DFT results

| formula | symmetry | method | result |
|---|---|---|---|
| Nb3Zn3N | Fd-3m, No. 227 | DFT-r2SCAN | partial DOS of Nb 4d states at EF per eV and Nb atom 1.06; partial DOS of Zn 3d states at EF per eV and Zn atom 0.021; partial DOS of N 2p states at EF per eV and N atom 0.17 |
| Er2Ni2Sn | P4/mbm | DFT-r2SCAN | partial DOS of Er 5d states at EF per eV and Er atom 0.57; partial DOS of Ni 3d states at EF per eV and Ni atom 0.36; partial DOS of Sn 5s states at EF per eV and Sn atom 0.027; partial DOS of Sn 5p states at EF per eV and Sn atom 0.36 |
| ZrTiPt | Imma | DFT-r2SCAN | partial DOS of Zr 4d states at EF per eV and Zr atom 0.84; partial DOS of Ti 3d states at EF per eV and Ti atom 0.72; partial DOS of Pt 5d states at EF per eV and Pt atom 0.19 |
| URhGa | P-62m, No. 189 | DFT-r2SCAN | partial DOS of U 6d states at EF per eV and U atom 0.36; partial DOS of U 5f states at EF per eV and U atom 1.38; partial DOS of Rh 4d states at EF per eV and Rh atom 0.20; partial DOS of Ga 4s states at EF per eV and Ga atom 0.019; partial DOS of Ga 4p states at EF per eV and Ga atom 0.28 |
| MgPt2In4 | R-3m | DFT-r2SCAN | partial DOS of Pt 5d states at EF per eV and Pt atom 0.22; partial DOS of In 5s states at EF per eV and In atom 0.073; partial DOS of In 5p states at EF per eV and In atom 0.44 |
| Mg3Cu4Ga4 | Immm, No. 71 | DFT-r2SCAN | partial DOS of Cu 3d states at EF per eV and Cu atom 0.068; partial DOS of Ga 4s states at EF per eV and Ga atom 0.077; partial DOS of Ga 4p states at EF per eV and Ga atom 0.38 |
| ScIrZn | P-62m, No. 189 | DFT-r2SCAN | partial DOS of Sc 3d states at EF per eV and Sc atom 0.80; partial DOS of Ir 5d states at EF per eV and Ir atom 0.34; partial DOS of Zn 3d states at EF per eV and Zn atom 0.010 |
| La2Ni4PdAs3 | P-4m2, No. 115 | DFT-r2SCAN | partial DOS of La 5d states at EF per eV and La atom 0.50; partial DOS of La 4f states at EF per eV and La atom 0.092; partial DOS of Ni 3d states at EF per eV and Ni atom 0.82; partial DOS of Pd 4d states at EF per eV and Pd atom 0.37; partial DOS of As 4s states at EF per eV and As atom 0.021; partial DOS of As 4p states at EF per eV and As atom 0.39 |